Computed values

Compound & Symmetry & Case & Method & Remark & Result \\
\hline
β-Si3N4 & - & vacancy–O defect pair (Vac_Si–O_i) & HSE06 & v_Si–O_i(-4) may not be converged; v_Si–O_i can rearrange into a lower defect & total magnetisation (charge state -4) 0 Bohr magnetons \\
La2AlGe6 & C2/m & - & r2SCAN & - & n(La 5d) per atom summed over filled states 2.2; occupied La 5d band center relative to the Fermi level -2.86 eV; n(La 4f) per atom summed over filled states 0.2; occupied La 4f band center relative to the Fermi level -1.79 eV; n(Al 3p) per atom summed over filled states 1.9; occupied Al 3p band center relative to the Fermi level -4.77 eV \\